1. NbAgGe2 (P4/nmm): PBEsol+DMFT Sommerfeld constant 3.880 mJ/(mol K²)
2. Sc3Pd4Ge4 (Immm): r2SCAN energy above the convex hull 9 meV/atom, E_coh 4.86 eV atom⁻¹, total DOS at the Fermi energy 0.55 per eV per atom, Sommerfeld parameter γ from the bare DOS at EF 14.3 mJ/(mol K²), calculated density 7.51 g/cc
3. ordered Hf0.5Ti0.5PdGe2 (P4mm): PBEsol+DMFT Sommerfeld constant 7.292 mJ/(mol K²)
4. Mg2SeS (P-4m2): harmonic phonons in HSE06 (as a correction to r2SCAN's) phonon entropy at 298 K calculated with the HSE06 hybrid functional 114.8 J/(mol K), CV (298 K, harmonic, HSE06) 89.6 J/(mol K), upper edge divided by lower edge of the lowest-frequency gap in the HSE06 phonon spectrum (set to 1 without a gap) 1.15, HSE06 hybrid-functional frequency of the top Gamma-point mode excluding the LO shift 330 cm^-1, largest imaginary phonon frequency (HSE06, given as negative, 0 if none) 0 cm^-1, wavenumber of the lowest-lying q = 0 optical phonon at the HSE06 level (negative for an unstable mode) 108 cm^-1
5. Ni2AgPb (Fm-3m): PBEsol+DMFT Sommerfeld constant 7.276 mJ/(mol K²)
6. Sr4Te3 (R-3m): r2SCAN+rVV10 energy above the convex hull 56 meV/atom, E_coh 3.88 eV atom⁻¹, total DOS at the Fermi energy 0.19 per eV per atom, Sommerfeld parameter γ from the bare DOS at EF 3.08 mJ/(mol K²), calculated density 4.27 g/cc, formation energy with SOC -1.686 eV atom⁻¹
7. Ti3VC4 (Pm-3m): r2SCAN average linear thermal expansion coefficient at 300 K 6.841 ppm/°C, Grüneisen parameter at 300 K 1.916, Cp(300 K) 141.12 J/(mol K), entropy (298.15 K) 106.96 J/(mol K)
8. LaMoO4 (C2/c): PBEsol+DMFT Sommerfeld constant 52.662 mJ/(mol K²)
9. Mo4Au3O12 (Im-3), (001) plane strained biaxially by -1%: PBEsol+DMFT Sommerfeld constant 18.73 mJ/(mol K²)
10. Co2AgSn4 (R-3m): PBEsol+DMFT Sommerfeld constant 10.927 mJ/(mol K²)
11. Sr2Co2Si2C (C2/m): r2SCAN energy above the convex hull 72 meV/atom, E_coh 4.59 eV atom⁻¹, total DOS at the Fermi energy 0.46 per eV per atom, Sommerfeld parameter γ from the bare DOS at EF 7.56 mJ/(mol K²), calculated density 4.66 g/cc
12. Zr2Pd2Al (C2/c): r2SCAN energy above the convex hull 51 meV/atom, E_coh 5.34 eV atom⁻¹, total DOS at the Fermi energy 0.78 per eV per atom, Sommerfeld parameter γ from the bare DOS at EF 9.15 mJ/(mol K²), calculated density 7.76 g/cc
13. FeAl2B2 (P4/mbm): r2SCAN constant-volume heat capacity at 50 K 4.0 J/(mol K), constant-volume heat capacity at 100 K 25.5 J/(mol K), constant-volume heat capacity at 200 K 67.0 J/(mol K), constant-volume heat capacity at 298 K 90.0 J/(mol K), constant-volume heat capacity at 600 K 114.0 J/(mol K), constant-volume heat capacity at 1000 K 120.5 J/(mol K)
14. YPtSi (Pnma): r2SCAN energy above the convex hull 8 meV/atom, E_coh 6.11 eV atom⁻¹, total DOS at the Fermi energy 0.41 per eV per atom, Sommerfeld parameter γ from the bare DOS at EF 2.85 mJ/(mol K²), calculated density 9.27 g/cc, formation energy with SOC -1.278 eV atom⁻¹
15. CaRhAl5 (P4/mmm): PBEsol+DMFT Sommerfeld constant 4.998 mJ/(mol K²)
16. ZrTiSnC (P-3m1): r2SCAN energy above the convex hull 30 meV/atom, E_coh 6.12 eV atom⁻¹, total DOS at the Fermi energy 0.41 per eV per atom, Sommerfeld parameter γ from the bare DOS at EF 3.84 mJ/(mol K²), calculated density 6.80 g/cc, formation energy with SOC -0.810 eV atom⁻¹
17. La3Mg2Ga (Cmmm): r2SCAN energy above the convex hull 31 meV/atom, E_coh 3.30 eV atom⁻¹, total DOS at the Fermi energy 0.99 per eV per atom, Sommerfeld parameter γ from the bare DOS at EF 14.04 mJ/(mol K²), calculated density 4.97 g/cc
18. Zr3RhIr2 (Immm): r2SCAN energy above the convex hull 0.0 meV/atom, E_coh 7.10 eV atom⁻¹, total DOS at the Fermi energy 0.46 per eV per atom, Sommerfeld parameter γ from the bare DOS at EF 6.48 mJ/(mol K²), calculated density 11.52 g/cc, formation energy with SOC -0.960 eV atom⁻¹
19. SrAg2Zn5 (Immm): r2SCAN energy above the convex hull 113 meV/atom, E_coh 1.97 eV atom⁻¹, total DOS at the Fermi energy 0.42 per eV per atom, Sommerfeld parameter γ from the bare DOS at EF 7.84 mJ/(mol K²), calculated density 6.81 g/cc
20. WPd12 (Im-3): PBEsol+DMFT Sommerfeld constant 10.98 mJ/(mol K²)
21. Tl4Sc3PaTe8 (R-3m): r2SCAN+rVV10 energy above the convex hull 27 meV/atom, E_coh 4.04 eV atom⁻¹, total DOS at the Fermi energy 0.22 per eV per atom, Sommerfeld parameter γ from the bare DOS at EF 8.5 mJ/(mol K²), calculated density 7.13 g/cc, formation energy with SOC -0.942 eV atom⁻¹
22. Cu2Al3 with platinum occupying 2 out of 8 copper sites and gallium occupying 1 out of 12 aluminum sites: r2SCAN (V_compound − V_elements)/V_elements 2.01 %, formation energy relative to the pure elements -0.415 eV/atom, energy relative to competing phases 0.022 eV/atom
23. CoPd3 (P4/mmm): r2SCAN energy above the convex hull 4 meV/atom, E_coh 4.28 eV atom⁻¹, total DOS at the Fermi energy 0.93 per eV per atom, Sommerfeld parameter γ from the bare DOS at EF 8.72 mJ/(mol K²), calculated density 11.16 g/cc
24. SrSc2In9 (P4/mmm): r2SCAN energy above the convex hull 43 meV/atom, E_coh 3.00 eV atom⁻¹, total DOS at the Fermi energy 0.50 per eV per atom, Sommerfeld parameter γ from the bare DOS at EF 14.0 mJ/(mol K²), calculated density 6.88 g/cc
25. elpasolite Cs2NaErF6: r2SCAN constant-volume heat capacity at 50 K 83 J/(mol K), constant-volume heat capacity at 100 K 153 J/(mol K), constant-volume heat capacity at 200 K 209 J/(mol K), constant-volume heat capacity at 298 K 229 J/(mol K), constant-volume heat capacity at 600 K 244 J/(mol K), constant-volume heat capacity at 1000 K 247 J/(mol K)
26. Ca2Co2Rh2IrB4 (Fmmm): r2SCAN energy above the convex hull 41 meV/atom, E_coh 5.66 eV atom⁻¹, total DOS at the Fermi energy 0.41 per eV per atom, Sommerfeld parameter γ from the bare DOS at EF 10.6 mJ/(mol K²), calculated density 7.48 g/cc, formation energy with SOC -0.528 eV atom⁻¹
27. Y6BiSb2As3 (C2/m): r2SCAN+rVV10 energy above the convex hull 24 meV/atom, E_coh 5.16 eV atom⁻¹, total DOS at the Fermi energy 0.12 per eV per atom, Sommerfeld parameter γ from the bare DOS at EF 3.5 mJ/(mol K²), calculated density 6.18 g/cc, formation energy with SOC -1.550 eV atom⁻¹
28. CaVF4 (I41md): r2SCAN+U S_vib(50 K) 10.2 J/(mol K), S_vib(100 K) 38.4 J/(mol K), S_vib(200 K) 98.4 J/(mol K), S_vib(298 K) 145.8 J/(mol K), S_vib(600 K) 242.4 J/(mol K), S_vib(1000 K) 316.8 J/(mol K)
29. PdPtZn (Cmcm): r2SCAN energy above the convex hull 7 meV/atom, E_coh 4.21 eV atom⁻¹, total DOS at the Fermi energy 0.41 per eV per atom, Sommerfeld parameter γ from the bare DOS at EF 2.88 mJ/(mol K²), calculated density 14.15 g/cc, formation energy with SOC -0.441 eV atom⁻¹
30. Hf2Fe3Ge (P63/mmc): r2SCAN energy above the convex hull 11 meV/atom, E_coh 5.50 eV atom⁻¹, total DOS at the Fermi energy 0.36 per eV per atom, Sommerfeld parameter γ from the bare DOS at EF 5.10 mJ/(mol K²), calculated density 11.32 g/cc, formation energy with SOC -0.399 eV atom⁻¹
31. In8Bi7Sb (F-43m): r2SCAN+rVV10, harmonic r2SCAN ratio of the top to the bottom of the first phonon gap (1 if gapless) 1.16, zero-point energy (ZPE) calculated with r2SCAN 18.1 meV/atom, vib. entropy (298 K, r2SCAN) 794 J/(mol K)
32. UNi2As2 (P4/nmm): r2SCAN energy above the convex hull 24 meV/atom, E_coh 4.78 eV atom⁻¹, total DOS at the Fermi energy 0.52 per eV per atom, Sommerfeld parameter γ from the bare DOS at EF 6.15 mJ/(mol K²), calculated density 10.38 g/cc, formation energy with SOC -0.666 eV atom⁻¹